compound & symmetry & functional & result \\
\hline
Zr4PtAg & P4/mmm & EAM (force field) & unit cell volume (Z = 1) 127.2 Å³ \\
NaGa$_{5}$Ge & P4/nmm, tetragonal & r2SCAN+rVV10 & unit cell volume 266.7 Å³; number of atoms in the cell 14; volume per atom 19.05 Å³ \\
CeAs$_{5}$ & P2$_{1}$/m, monoclinic & r²SCAN & unit cell volume (12 atoms) 290.4 Å³ \\
HgCuO & P21/m & r²SCAN & unit cell volume 206.7 Å³; number of formula units Z 4; volume per atom 17.23 Å³ \\
Cd$_{2}$Sn$_{2}$As$_{3}$Sb & C2, monoclinic & optB88-vdW & unit cell volume 494.2 Å³; number of formula units Z 2 \\
Li$_{3}$ScGeO$_{5}$ & P1, triclinic & r2SCAN+rVV10 & unit cell volume (10 atoms) 110.8 Å³; volume per atom 11.08 Å³ \\
RbLiZrF$_{6}$ & P312, trigonal & B3PW91 & unit cell volume 162.1 Å³; number of formula units Z 1 \\
Be$_{3}$ZnTe$_{4}$ & P$\bar{4}$3m, cubic & WC & unit cell volume (Z = 1) 189.2 Å³ \\
LiCoPO$_{4}$ & Pc, monoclinic & r2SCAN+U & unit cell volume (14 atoms) 163.1 Å³; volume per atom 11.65 Å³ \\
gamma'-MoC & P6$_{3}$/mmc, hexagonal & PBEsol & unit cell volume 81.96 Å³; number of atoms in the cell 8 \\
Cu$_{8}$Os$_{4}$Ta$_{3}$NbO$_{24}$ & R$\bar{3}$, rhombohedral & r2SCAN+U & unit cell volume (hexagonal axes) 1290 Å³; number of atoms in the cell 120 \\
K$_{2}$LuYO$_{4}$ & P2/m, monoclinic & r²SCAN & unit cell volume 124.9 Å³; number of atoms in the cell 8; volume per atom 15.61 Å³ \\